formula	symmetry	theory	result
Zn4Be3Si3O13	No. 218	DFT (r2SCAN)	fraction of the positive contribution to thermal expansion canceled by modes with negative Grüneisen parameters at 300 K (r2SCAN) 8 %; mean linear thermal expansion coefficient at 300 K within the full quasi-harmonic approximation (r2SCAN) 3.9 ppm/°C
cesium gallium telluride CsGaTe2	No. 15	DFT (r2SCAN)	softest optical mode frequency at q = 0 (negative if unstable) 16.38 cm-1; relative permittivity εr (electronic contribution, averaged over directions) 4.863; n∞ (orientational average) 2.205